With r²SCAN, we obtain for ZrPdZn [P63/mmc] an E_form of -0.6 eV atom⁻¹.
With SCAN, we obtain for TiCl4 [P21/c] an E_form of -1.9 eV atom⁻¹.